CaMgInP2 [#166] / r2SCAN+rVV10 / total magnetic moment 0.00 μB per formula unit